First-principles data

Gd3ScO6 (gadolinium scandium oxide) (space group R-3), at 300 K / r²SCAN / phonon thermal conductivity: 10 W m-1 K-1 / phonon thermal conductivity of the isotopically pure crystal: 10 W m-1 K-1 / lattice thermal conductivity at a grain size of 100 nm: 4.8 W m-1 K-1 / lattice thermal diffusivity: 4.3 mm²/s / ρc_v: 2.31 MJ/(m³ K) / heat-capacity-weighted relative anharmonic linewidth (% of phonon frequency): 1.7
TaGe (tantalum germanide) (space group Fm-3m) / HSE / average volume per atom: 17.7 A^3/atom
In0.25Ga0.75As/Ge on Ge(110) / HSE06 + SOC / VBO (first layer − the second layer): -0.430 eV / calculated band gap of the first layer: 0.977 eV / calculated band gap of the second layer: 0.716 eV
Cu3TaTeSe2S (space group Cm) / r²SCAN (remark: signs depend on the cell's orientation) / r13^ion: -0.16 pm/V / r51^ion: -0.15 pm/V / r21^ion: -0.01 pm/V / r23^ion: 0.12 pm/V / r42^ion: 0.22 pm/V / r62^ion: 0.21 pm/V
palladium selenite (PdSeO3) (space group P2_1/m), hole transport / HSE06 + SOC / maximum PF/τ at 300 K: 8.3 ×10¹⁰ W/(m K² s) / maximum PF/τ at 600 K: 21 ×10¹⁰ W/(m K² s) / maximum PF/τ at 900 K: 32 ×10¹⁰ W/(m K² s)
BaIn6Sn intermetallic (space group P4/mmm) / r²SCAN / CIELAB lightness L*: 85 / a* value: 1 / b* (CIELAB color): -3 / CIELAB chroma C*: 3
Dion–Jacobson layered perovskite CsLaNb2O7, hole transport / HSE06 + SOC / maximum PF/τ at 300 K: 12 ×10¹⁰ W/(m K² s) / maximum PF/τ at 600 K: 28 ×10¹⁰ W/(m K² s) / maximum PF/τ at 900 K: 38 ×10¹⁰ W/(m K² s)
corundum-type thulium(III) sulfide, at 300 K / r²SCAN / 50% thermal conductivity accumulation frequency: 36 cm-1 / 90% thermal conductivity accumulation frequency: 101 cm-1
CsSbO3 (space group R-3) / r²SCAN+rVV10 / energy above the convex hull: 0.0 meV per atom / cohesive energy: 4.19 eV atom⁻¹ / density ρ: 5.43 g/cm³ / formation enthalpy with spin-orbit coupling: -1.758 eV atom⁻¹
TiOF (space group P4/mmm) / r²SCAN / density ρ: 4.28 g/cm³ / formation energy with respect to competing phases: 0 meV per atom / cohesive energy: 6.17 eV atom⁻¹ / D(EF): 0.38 per eV per atom [measured: TiOF (rutile, P42/mnm): density 4.22 g/cm³ (X-ray density, X-ray cell)]
vanadium monoxide (VO) (space group Pmmn) / r²SCAN+U / largest phonon frequency in the Brillouin zone: 614 cm-1 / zone-center wavenumber νLO of the highest longitudinal mode: 614 cm-1 / ⟨ωph⟩: 347 cm-1 / Debye temperature from the mean phonon frequency: 667 K / maximum phonon gap width Δω_max: 51 cm-1 / zero-point vibrational energy (ZPVE): 64.6 meV per atom [measured: VO (Fm-3m): Debye temperature 614 K]
Ta2WRh intermetallic (space group P4/mmm) / r²SCAN / imaginary part of the interband dielectric function at 0.5 eV: 51 / imaginary part of the interband dielectric function at 0.75 eV: 46 / imaginary part of the interband dielectric function at 1 eV: 33 / imaginary part of the interband dielectric function at 1.25 eV: 35 / imaginary part of the interband dielectric function at 1.5 eV: 33 / imaginary part of the interband dielectric function at 2 eV: 50
Pd2Pt3Cu2 intermetallic (space group C2/m) / r²SCAN / DOS at the Fermi level: 1.07 per eV per atom
CaLa3Al8 intermetallic (space group R3m) / r²SCAN / bulk elastic modulus: 67 GPa
PtSe2(0001) on top of Sc2O3(110) / r²SCAN+rVV10 / d_min (film–substrate): 2.84 angstrom / dipole-induced potential shift at the interface: 0.39 eV
MgIrF6 (magnesium iridium fluoride) (space group R-3) / r²SCAN / energy above the convex hull: 0.0 meV per atom / cohesive energy: 4.25 eV atom⁻¹ / density ρ: 5.51 g/cm³ / formation enthalpy with spin-orbit coupling: -2.515 eV atom⁻¹ / atomisation energy per atom including spin-orbit effects: 4.19 eV atom⁻¹